* C$_{9}$H$_{6}$FNO$_{2}$ (P2$_{1}$/c): r2SCAN+rVV10 unit cell volume (Z = 4) 719.0 Å³, volume per atom 9.460 Å³
* ZnTeO$_{4}$ (Cmmm): DFT-r2SCAN cell volume V 135.8 Å³, number of formula units Z 2
* intermetallic NbCu$_{2}$ (Fd$\bar{3}$m): SevenNet-l3i5 (machine-learned potential) cell volume 331.7 Å³, number of formula units Z 8, volume per atom 13.82 Å³
* PtNi$_{3}$Si$_{4}$ (platinum nickel silicide) (Pm): r2SCAN+rVV10 unit cell volume 101.1 Å³, number of atoms in the cell 8
* CaPdF$_{6}$ (calcium palladium fluoride) (Fm$\bar{3}$m): DFT-HSE06 cell volume V (32 atoms) 569.6 Å³
* Au$_{2}$Si$_{9}$O$_{19}$ (Cmcm): DFT-HSE06 cell volume 2416 Å³, number of atoms in the cell 120, volume per atom 20.13 Å³
* intermetallic LaBe$_{2}$Ga$_{2}$ (I4/mmm): DFT-PBEsol cell volume 165.4 Å³, number of formula units Z 2
* Nb2CAs MAX phase (P63/mmc): DFT-PBEsol cell volume V (Z = 2) 112.2 Å³
* SrCaS2 (R-3m): DFT-r2SCAN volume of the unit cell (hexagonal axes) 304.4 Å³, number of atoms in the cell 12
* intermetallic TiAg$_{3}$ (I4/mmm): EAM (force field) volume of the conventional unit cell (8 atoms) 138.4 Å³
* intermetallic TaAgPd (Ama2): DFT-HSE06 conventional cell volume 195.0 Å³, number of atoms in the cell 12, volume per atom 16.25 Å³
* PdNiPtSi$_{2}$ (palladium nickel platinum silicide) (Pmc2$_{1}$): DFT-PBEsol cell volume 131.0 Å³, number of formula units Z 2
* Fe$_{5}$B$_{3}$ (iron boride) (I4/mcm): DFT-r2SCAN unit cell volume (32 atoms) 286.7 Å³, volume per atom 8.960 Å³
* intermetallic RhPt$_{2}$ (P$\bar{3}$m1): r2SCAN-L conventional cell volume 45.48 Å³, number of formula units Z 1
* intermetallic Nb$_{2}$IrPd (P4/mmm): DFT-PBEsol unit cell volume (Z = 1) 62.67 Å³
* PbSiCSn (Cm): DFT-PBE cell volume V (Z = 6) 557.6 Å³
* BaPtTeO$_{6}$ (P312): SevenNet-l3i5 (machine-learned potential) unit cell volume 144.0 Å³, number of atoms in the cell 9
* CuZn2InSe4 (I-42m): DFT-PBE volume of the conventional unit cell (16 atoms) 390.4 Å³
* TiWN$_{2}$ (titanium tungsten nitride) (P6$_{3}$/mmc): DFT-r2SCAN unit-cell volume (8 atoms) 78.96 Å³, volume per atom 9.870 Å³
* intermetallic PtNiGa (P$\bar{1}$): DFT-r2SCAN unit-cell volume 79.51 Å³, number of formula units Z 2, volume per atom 13.25 Å³
* HgPbS (mercury lead sulfide) (P3m1): DFT-r2SCAN (remark: doubtful: it relaxed to a cell whose proportions differ from the given one's by over 8%) unit cell volume (3 atoms) 88.01 Å³
* Pb$_{3}$BiCuSnTe$_{6}$ (P6$_{3}$): DFT-PBEsol unit cell volume (24 atoms) 776.2 Å³
* KPtP (P213): DFT-r2SCAN unit cell volume (Z = 4) 269.2 Å³
* GdNi$_{2}$Si$_{2}$ (gadolinium nickel silicide) (I4/mmm): DFT-PBEsol conventional cell volume (Z = 2) 147.4 Å³